DFT results

Calculations on CuNiLa2Si4 (space group Amm2) with MACE-MPA-0 (machine-learned potential) yield a unit cell volume (Z = 2) of 295.7 Å³ and a volume per atom of 18.48 Å³.
With HSE06+D3, we obtain for HgCu2GeTe4 (space group I-42m) a unit cell volume (16 atoms) of 437.0 Å³.